Computed values

lutetium rhenium carbide (Lu$_{2}$ReC$_{2}$) (Pnma) by r²SCAN -> conventional cell volume (20 atoms) 307.2 Å³, volume per atom 15.36 Å³
FeCo6Cu (Fm-3m) by r²SCAN -> volume of the conventional unit cell (Z = 4) 353.6 Å³, volume per atom 11.05 Å³
intermetallic Y$_{6}$Fe$_{2}$In (Immm) by r²SCAN+rVV10 -> unit cell volume (36 atoms) 940.3 Å³
cadmium mercury sulfide (CdHg$_{3}$S$_{4}$) (R3m) by GAM -> volume of the unit cell (hexagonal axes) 667.6 Å³, number of formula units Z 3
cobalt aluminum silicide (Co$_{3}$Al$_{2}$Si) (P$\bar{3}$m1) by GGA-PBEsol -> cell volume V (6 atoms) 65.56 Å³
strontium calcium tin sulfide (SrCa$_{2}$SnS$_{4}$) (P2/m) by r²SCAN+rVV10 -> unit cell volume (Z = 1) 195.8 Å³, volume per atom 24.47 Å³
Ta8Si9As7 (P4mm) by r²SCAN -> unit cell volume 383.3 Å³, number of formula units Z 1, volume per atom 15.97 Å³
aluminum gallium tungsten oxide (Al$_{3}$Ga$_{3}$WO$_{12}$) (R3) by PET-OMat-S+D3(BJ) (machine-learned potential) -> volume of the conventional unit cell (hexagonal axes, Z = 3) 554.2 Å³